DFT (r2SCAN) predicts that AsIn₄NP₂ (space group Pmm2, #25) has a mean atomic volume of 23.4 Å³/atom.
hybrid DFT (HSE06) gives CuAu-ordered AlCuS₂ an optical dielectric constant of 5.43, a refractive index (RI) of 2.33, a linear birefringence of 0.054, a sub-bandgap reflectance of 0.160 and an α_e of 10.4 Å³ per formula unit. Experimentally, AlCuS2 (chalcopyrite, I-42d) has a refractive index of 2.4.
DFT (r2SCAN) predicts that a neutral silicon antisite on the tin site (site 2 of 2) in Ge₂SiSn (space group Pmc2₁, #26) (32-atom simulation cell) has a mean outward relaxation of the nearest neighbours around the defect of -0.166 Å and a greatest distance moved by any host atom of 0.178 Å.
DFT (r2SCAN) gives Hf4C2BiAs (space group P-6m2) a hyperbolic bandwidth of 0.00 eV and a ⟨ε_2^inter⟩ (800–2500 nm) of 36.
hybrid DFT (HSE06) gives Co₂In₃Ta₃ (space group P-62m, #189) a calculated energy gap of 0.00 eV.
r2SCAN + spin-orbit coupling gives Al₄Mn₅V (space group P4/mmm, #123) a spin contribution to the magnetization of 1.19 T.
DFT (r2SCAN) gives dilute carbon-site oxygen in C₅Y₄ (space group Pbam, #55) (remark: with a chemical potential of -0.58 eV for the replaced atom) a solution energy E_sol (elemental solute reference) of -5.60 eV.
r2SCAN+U gives FeNa₄O₃ (space group Cc, #9) a calculated energy gap of 1.93 eV.